Calculated properties

Formula; Symmetry; System; Functional; Density of states N(E) averaged over approximately EF ± 0.4 eV [states/eV per atom]
rhombohedral Sc3Ge2; No. 148; Ta at the Sc position (TaSc) (13-fold site), 1 in 18; hybrid DFT (HSE06); 0.467